DFT results

Compound	Symmetry	System	Theory	Theoretical SOC-corrected band gap [eV]
Y0.738La0.262OF	P4/nmm	random alloy	HSE06	6.28